Simulation summary

Ti8N5 in P-4m2 by r2SCAN (remark: −2.98 eV on another face) => chlorine adsorption energy calculated with the r²SCAN functional -2.70 eV